DFT results

When the CrB-type tantalum monoboride(010) surface is calculated with r²SCAN (remark: on (010), nearest to Ta), the activation barrier Ea for NH3(ads) dissociation calculated with the r2SCAN functional is 0.41 eV, the r²SCAN transition state energy for dissociative chemisorption of NH3 is -0.94 eV and the NH3 dissociated-state energy with the fragments next to each other (r2SCAN meta-GGA) is -3.22 eV.
We ran r²SCAN on Y4C in No. 164 and found that its Im ε_inter at ħω = 3 eV is 12 and its Im ε_inter at ħω = 5 eV is 5.2.
We ran r²SCAN on BaAg2In5 in No. 71 and found that its adhesion energy per unit area on MgO(001) from r2SCAN DFT is 0.28 J m⁻², its interfacial excess energy per unit area in contact with MgO(001) at the r²SCAN level is 1.30 J m⁻² and its Wad/W_coh on MgO(001) (r2SCAN) is 0.29.
We ran HSE06+D3 on a 2D sheet of B2S2O9 in No. 5 (3 layers) and found that its energy of cleavage is 0.17 J m⁻².
When Sc2Ir3Si in No. 166 is calculated with r²SCAN, the Re(ε) at 633 nm is -0.81 and the imaginary part of the dielectric function at 633 nm is 25.
When V(BF4)F in No. 15 is calculated with r2SCAN+U, the energy above the ground-state hull is 26 meV/atom and the mass per unit volume is 2.83 g cm⁻³.
When CrV4S8 in No. 194 is calculated with r²SCAN, the energy above the ground-state hull is 44 meV/atom, the E_coh is 4.64 eV/atom and the mass per unit volume is 3.99 g cm⁻³.
We ran r²SCAN on Sc4ZnGa in No. 12 and found that its intraband plasma frequency is 2.45 eV, its square root of the mean-square Fermi velocity is 3.08 ×10⁵ m/s, its λ × ρ0 is 27.3 ×10⁻¹⁶ Ω m², its plasma frequency along the direction where it is lowest is 0.89 eV, its largest intraband plasma frequency is 3.23 eV and its resistivity × MFP along the best axis is 16.8 ×10⁻¹⁶ Ω m².